## Sn2GeSiN4 (space group Pmc21, No. 26)
GGA-PBEsol results
cell volume V (16 atoms): 210.6 Å³

## Sr2Pt2SiP (space group P-6m2, No. 187)
r²SCAN results
volume of the unit cell (Z = 1): 136.0 Å³

## SrBiS2F (space group P4/nmm, No. 129)
r²SCAN+rVV10 results
unit cell volume (10 atoms): 225.9 Å³

## Zn4Se2TeS (space group Pmm2, No. 25)
GGA-PBEsol results
volume of the unit cell: 182.7 Å³
number of atoms in the cell: 8

## HfZr2As3 (space group I4/mmm, No. 139)
r²SCAN results
conventional cell volume (Z = 2): 241.7 Å³

## Ti4W5 (space group P-3m1, No. 164)
MS-B86bl results
unit-cell volume (9 atoms): 143.3 Å³

## Pd2AuZn (space group P4/mmm)
GGA-PBEsol results
cell volume: 59.59 Å³
number of atoms in the cell: 4

## Mg2NiSe4 (space group Imma, No. 74)
BEEF-vdW results
volume of the conventional unit cell: 642.2 Å³
number of atoms in the cell: 28

## Zn7Sb2 (space group R-3m, No. 166)
r²SCAN+rVV10 results
volume of the conventional unit cell (hexagonal axes): 513.3 Å³
number of atoms in the cell: 27

## BaNiPF (space group P4/nmm)
HSE06 results
cell volume V (8 atoms): 151.6 Å³
volume per atom: 18.95 Å³

## Cs2TlScS4 (space group Fddd, No. 70)
r²SCAN+rVV10 results
unit cell volume: 2159 Å³
number of formula units Z: 8
volume per atom: 33.73 Å³

## RuRh3 (space group P63/mmc, No. 194)
SevenNet-0 (machine-learned potential) results
unit cell volume: 113.5 Å³
number of atoms in the cell: 8

## V3In2Sn5 (space group Fmm2, No. 42)
r²SCAN results
conventional cell volume (Z = 8): 1830 Å³

## NdScSb (space group I4/mmm)
r²SCAN+rVV10 results
volume of the unit cell (12 atoms): 326.6 Å³

## La2MnC4 (space group Ibam, No. 72)
r²SCAN results
cell volume: 441.0 Å³
number of formula units Z: 4

## SrAg3As2 (space group P-3m1, No. 164)
r²SCAN+rVV10 results
unit cell volume (6 atoms): 127.1 Å³
volume per atom: 21.18 Å³